Calculated properties

HgMgSe2 (#115)
functional: PBEsol
unit cell volume: 110.0 Å³
number of formula units Z: 1
volume per atom: 27.51 Å³

MnCaRb2I6 (#148)
functional: r²SCAN+U+rVV10
unit cell volume (hexagonal axes, Z = 3): 1219 Å³

Zn2PdSc (#63)
functional: r2SCAN
unit cell volume (16 atoms): 265.9 Å³

Heusler GaTiRu2 (#225)
functional: r2SCAN
unit cell volume: 222.6 Å³
number of formula units Z: 4

Sn4Pt (#68)
functional: PBEsol
unit cell volume: 468.9 Å³
number of atoms in the cell: 20

Al4GaAsP4 (#82)
functional: GFN1-xTB (tight binding)
unit cell volume: 432.1 Å³
number of atoms in the cell: 20
volume per atom: 21.60 Å³

Ir3SrB2 (#191)
functional: r2SCAN
unit cell volume (Z = 1): 82.20 Å³
volume per atom: 13.70 Å³

CuBiTe2 (#62)
functional: r2SCAN
unit cell volume: 487.2 Å³
number of atoms in the cell: 16

WHf (#227)
functional: SCAN+rVV10
unit cell volume (Z = 8): 280.7 Å³

In6NPAs4 (#6)
functional: r2SCAN
unit cell volume (Z = 1): 305.7 Å³

ZnHgAsBr (#160)
functional: PBEsol
unit cell volume (hexagonal axes): 347.2 Å³
number of atoms in the cell: 12

As (#65)
functional: PBE
unit cell volume (4 atoms): 87.00 Å³
volume per atom: 21.75 Å³

Sn7ZrO16 (#1)
functional: rigid-ion Morse (force field)
unit cell volume: 266.6 Å³
number of atoms in the cell: 24

AuCu2In (P-3m1)
functional: AM05
unit cell volume (Z = 1): 63.28 Å³

beta-ZnP2 (#14)
functional: LAK
unit cell volume (Z = 8): 489.1 Å³

SnCoHo (#62)
functional: PBE
unit cell volume (Z = 4): 242.0 Å³
volume per atom: 20.17 Å³